{"compound": "BaFe(SO₄)₂", "space_group": "P1̄", "system": "calculated at 300 K", "method": "r²SCAN+U", "lattice thermal conductivity within one 100 nm grain (a) [W/(m K)]": 1.5, "lattice thermal conductivity within one 100 nm grain (b) [W/(m K)]": 1.5, "lattice thermal conductivity within one 100 nm grain (c) [W/(m K)]": 1.3}
{"compound": "stannite Cu₂CoSnS₄", "system": "calculated at 300 K", "method": "DFT (r2SCAN)", "lattice thermal conductivity within one 100 nm grain (a) [W/(m K)]": 4.6, "lattice thermal conductivity within one 100 nm grain (b) [W/(m K)]": 4.6, "lattice thermal conductivity within one 100 nm grain (c) [W/(m K)]": 3.8}